DFT results

Compound, Space group, Theory, Result
Be4SnAs11, "C2/m, #12", r²SCAN, unit-cell volume 1363 Å³; number of formula units Z 4
Ge5Si, I-4m2, GGA-PBEsol, unit cell volume 267.1 Å³; number of atoms in the cell 12
PtS, "P42/mmc, #131", PET-OMat-S (machine-learned potential), cell volume V 76.08 Å³; number of atoms in the cell 4
SrTeSe3, "Pnma, #62", r2SCAN+rVV10, volume of the unit cell (20 atoms) 589.8 Å³
LaAu2, "P6/mmm, #191", CHGNet 0.3.0 (machine-learned potential), cell volume V 73.87 Å³; number of atoms in the cell 3
Ni6AlSi, "P4/mmm, #123", r²SCAN, volume of the conventional unit cell (Z = 1) 85.44 Å³
CsK4CuBi2, R-3m, BEEF-vdW, "unit-cell volume (hexagonal axes, Z = 3) 1017 Å³; volume per atom 42.39 Å³"
Ag2In4Ni2BiSb3, "C2, #5", BEEF-vdW, unit cell volume 557.4 Å³; number of atoms in the cell 24; volume per atom 23.23 Å³